Zr<sub>2</sub>MoAg (P4/mmm, No. 123) by MACE-MPA-0 (machine-learned potential) → elastic constant C44 31.87 GPa, Poisson's ratio (Hill average) 0.366, longitudinal speed of sound in a polycrystal 4.512 km/s, transverse speed of sound in a polycrystal 2.076 km/s, elastic Debye temperature 258.7 K
MgNi<sub>2</sub>O<sub>3</sub> (Immm, No. 71) by r2SCAN meta-GGA → largest spin moment on one atom 1.676 μB
K2CaMnI6 (R-3) by r2SCAN+U+rVV10 → volume 40 Å³/atom
Sr<sub>5</sub>Ir<sub>3</sub>O<sub>12</sub> (P-62m, No. 189) by r2SCAN meta-GGA → vibrational free energy (50 K) 59 meV/atom, vibrational free energy (100 K) 57 meV/atom, vibrational free energy (200 K) 47 meV/atom, vibrational free energy (298 K) 29 meV/atom, vibrational free energy (600 K) -65 meV/atom, vibrational free energy (1000 K) -245 meV/atom